[r2SCAN] LaPd2Cd in R-3m: average volume per atom = 22.1 Å³ per atom
[r2SCAN] Y₃Ge₂S in Immm, #71: ρλ figure of merit along the worst transport axis = 33.1 ×10⁻¹⁶ Ω m²
[r²SCAN+rVV10] MgZnGe2As4 in I-4: ΔE_f = -0.27 eV atom⁻¹
[r²SCAN+rVV10] non-crystalline Hf–Nb–O (17.4 at.% Hf, 13.7 at.% Nb and 68.9 at.% O) (remark: a learned potential made the glass): Cahill minimum lattice thermal conductivity at 300 K = 0.84 W/m·K, high-temperature k_min from the Cahill model = 0.92 W/m·K, longitudinal acoustic velocity = 4.59 km/s, S-wave velocity = 2.37 km/s
[PET-OMAD-S (machine-learned potential)] lithium hydrogen selenide (LiHSe) in Cc, #9: average volume per atom = 17.4 Å³ per atom
[r2SCAN] SrCePuN₃ in P2₁/m, #11: effective mass of holes in the b direction = 3.9 m_e, effective mass of holes in a direction inclined at 4° to [101] = 5.4 m_e, effective mass of holes in a direction inclined at 19° to [10−1] = 24 m_e
[HSE06] melilite-type Ca₂ZnGe₂O₇, (110) surface plane, terminated by GeO over 2 O, from the bulk band edges: surface ionization energy = 7.30 eV
[PET-MAD-S 1.6 (machine-learned potential)] ordered AlAs₀.₂Sb₀.₈ in R3m, #160, P = 1.5 GPa (remark: without LO-TO splitting): maximum zone-center phonon frequency (no LO-TO splitting) = 363 1/cm